With DFT-r2SCAN, we obtain for VMo2Rh9 (space group No. 123) a density of states at the Fermi level of 0.68 per eV per atom. With HSE06 with spin–orbit coupling, we obtain for Sr2ZnSbN (space group P21/m) an intrinsic Seebeck coefficient at 600 K with DOS scattering of 824 uV/K and an intrinsic Seebeck coefficient at 900 K with DOS scattering of 562 uV/K. With DFT-r2SCAN, we obtain for Y3HfRu4 (space group R-3m) a resistivity–mean free path product along the worst axis of 10.7 ×10⁻¹⁶ Ω m². Calculations on the vacancy–vacancy complex (VSe–VSe) in zinc-blende ZnSe with DFT-r2SCAN yield a binding energy Eb (isolated defects minus complex) for V_Se^2+ + V_Se^2+ ⇌ (V_Se–V_Se)^4+ of -1.40 eV, a binding energy Eb (isolated defects minus complex) for V_Se^0 + V_Se^2+ ⇌ (V_Se–V_Se)^2+ of 0.48 eV and a binding energy Eb (isolated defects minus complex) for V_Se^0 + V_Se^0 ⇌ (V_Se–V_Se)^0 of 0.52 eV. With DFT-r2SCAN, we obtain for Mn3Sn2 (space group No. 62) a magnetic moment of 2.1 μ_B/atom. With DFT-r2SCAN, we obtain for Bi2NpMoO8 (space group No. 65) an n-type DOS effective mass of 4.5 m₀, a conduction band effective density of states Nc at 300 K of 2.4e+20 cm^-3, an energy distance to the next-lowest conduction band with the same spin orientation of 0.20 eV, an effective mass of a hole (m*h) of 2.4 m₀, a valence-band density-of-states effective mass of 2.9 m₀ and a VB effective density of states at 300 K of 1.2e+20 cm^-3. With LDA+U, we obtain for manganic fluoride (space group No. 221) an electronic density of states near the Fermi level (within about 0.2 eV) of 0.126 states/eV per atom, a spin polarisation of the electronic states near the Fermi level of 100 % and a largest on-site spin moment of 3.856 Bohr magnetons. Experiment gives MnF3 (monoclinic, C2/c) an ordered moment of 4 μB (for Mn, 4.2 K). Calculations on La2Y3Sn4 (space group No. 14) with DFT-r2SCAN yield a density of states at the Fermi level with spin-orbit coupling of 0.52 per eV per atom.